Simulation summary

When MgPt2Al in P4/mmm is calculated with r2SCAN, the N(EF) with SOC is 0.25 per eV per atom and the spin-orbit-corrected cohesive energy E_coh is 4.89 eV per atom.
We ran r²SCAN+rVV10 on PtPSe4 in C2/m and found that its N(EF) with SOC is 0.44 per eV per atom.